Computed values

rhombohedral Pb3CdSe2Te2 [R3m, #160]
functional: DFT-r2SCAN
lowest optical phonon at the zone centre (negative if imaginary): 32.98 cm⁻¹